Simulation summary

When CB electrons in NZP-type calcium zirconium phosphate is calculated with r²SCAN + SOC (remark: The electrons are so heavy that they may hop rather than move in bands, which the calculation assumes), the maximum power factor divided by relaxation time at 300 K is 4.3 ×10¹⁰ W/(m K² s), the maximum power factor divided by relaxation time at 600 K is 3.8 ×10¹⁰ W/(m K² s) and the maximum power factor divided by relaxation time at 900 K is 3.8 ×10¹⁰ W/(m K² s).

We ran r2SCAN meta-GGA on MgPb$_{3}$S$_{4}$ (space group R$\bar{3}$m) and found that its a is 4.069 Å, its cell length c is 40.72 Å, its mass density is 6.605 g cm⁻³, its average nearest-neighbor distance is 2.864 Å and its shortest interatomic distance is 2.716 Å.